Formula; Symmetry; Theory; Result
Hf4ZnSn; C2/m; PET-OMat-S (machine-learned potential); "cell volume V (12 atoms) 251.4 Å³; volume per atom 20.95 Å³"
Au2CdSiS3Se; Cm; r2SCAN meta-GGA; "volume of the conventional unit cell 369.5 Å³; number of atoms in the cell 16"